According to HSE06, a neutral missing Si atom (4-fold site) in CuIr4La2Si3 (P-4m2) (30-atom supercell, referenced to the pure elements) (remark: doubtful: it includes the strain energy of another functional's geometry) has an energy of formation of 2.40 eV.
According to PBEsol, rock-salt InN (Fm-3m) (+6.75% shear strain between [110] and [001]) has a lowest ω_opt(Γ) (< 0 if imaginary) of 269.1 cm⁻¹.